Calculated properties

We ran r2SCAN on orthorhombic LaInO3 [Pnma] (at 300 K) and found that its third-order force as a percentage of the second-order force for classical thermal displacements is 17, its four-phonon scattering as a percentage of all scattering of heat-carrying phonons is 11 and its coherence contribution to lattice thermal conductivity in percent is 12.
We ran r2SCAN on AlSiCN [P3m1] (at 600 K) and found that its third-order force as a percentage of the second-order force for classical thermal displacements is 16, its four-phonon scattering as a percentage of all scattering of heat-carrying phonons is 4 and its coherence contribution to lattice thermal conductivity in percent is 0.00.